Sm4HoN5 [I4]
functional: r2SCAN shifted to the HSE06 gap
refractive index in the long-wavelength limit: 3.33
ε∞: 11.1
n at 589 nm: 2.82
zero-frequency electronic birefringence Δn(0): 0.145
birefringence (λ = 589 nm): 0.042
direct absorption edge (α = 1 μm⁻¹): 0.97 eV

Al2TeS2 [I41md]
functional: r2SCAN+rVV10 and r2SCAN
average energy of the polar longitudinal-optic modes: 43 meV

ScTi4Fe5 [P4/mmm]
functional: r2SCAN
real part of the dielectric constant at a wavelength of 633 nm: 16
ε″(633 nm): 35

BaCaZn [P4/nmm], Cu_Zn defect, 1 in 8
functional: r2SCAN
DOS within ~0.4 eV of EF: 0.901 states/eV per atom

Rh2ZnGe [Fm-3m], (111) surface plane, outermost layer half a plane of Rh, subsurface Zn
functional: r2SCAN
work function: 4.5 eV

Sr6Sb2PS [P21/c], Sb-121 Moessbauer spectrometry
functional: r2SCAN+rVV10
Sb Mössbauer isomer shift with respect to InSb: 1.21 mm/s
e²qQ for Sb: 2.88 mm/s
Vzz at the Sb nucleus: -6.56 ×10²¹ V/m²
EFG asymmetry (Sb): 0.55

Pd3Cd [I4/mmm]
functional: r2SCAN
450 nm reflectance: 55 %
550 nm reflectance: 60 %
633 nm reflectance: 63 %
650 nm reflectance: 63 %

BaPt2Cd4 [P42/mnm]
functional: r2SCAN
plasma energy ħω_p: 4.76 eV
RMS Fermi velocity: 7.87 ×10⁵ m/s
product of electrical resistivity ρ and carrier mean free path λ: 18.0 ×10⁻¹⁶ Ω m²
minimum plasma frequency: 4.36 eV
Drude plasma energy (maximum over directions): 5.49 eV
ρ × λ (best axis): 13.4 ×10⁻¹⁶ Ω m²

AgNiS2 [P63/mmc], +2.25% biaxial strain in the (0001) plane, other dimensions held
functional: PBEsol
DOS within ~0.2 eV of EF: 0.649 states/eV per atom
E_strain: 8.668 meV atom⁻¹
average in-plane normal stress (+ tensile, − compressive): 3.647 GPa

C3H7N2NaO5 [P212121]
functional: r2SCAN + SOC
spin-splitting energy ΔE (VB): 0.00 meV
SOC-induced conduction-band spin splitting: 0.00 meV

TiS3 (001)/Si (111) interface
functional: r2SCAN+rVV10
smallest cross-interface atomic separation: 2.21 Å

CaZn [P4/mmm]
functional: PBEsol
theoretical electronic band gap: 0.0 eV

ScInS2 [R3m]
functional: PET-OMat-S (machine-learned potential)
Hill shear modulus: 24.94 GPa
VRH Young's modulus: 63.68 GPa
second-order elastic constant C11: 84.35 GPa
second-order elastic constant C12: 26.20 GPa
second-order elastic constant C13: 26.11 GPa
second-order elastic constant C33: 103.7 GPa

La3PdAg2In3 [P-62m]
functional: r2SCAN
Vzz at the La nucleus: 6.08 ×10²¹ V/m²
EFG asymmetry (La): 0.04
magnitude of CQ(La): 30.3 MHz
highest La NQR frequency: 6.48 MHz
Vzz at the Pd nucleus: -2.89 ×10²¹ V/m²
EFG asymmetry (Pd): 0.00

Cu3PSe3S [Cm]
functional: r2SCAN
E_form: -0.2 eV atom⁻¹

LaMnO4 [P21/c], at 600 K
functional: r2SCAN+U
cubic force at classical thermal amplitudes (% of harmonic): 23
percent of heat-carrying phonon scattering due to four-phonon processes: 19
wave-like tunneling share of κL in percent: 40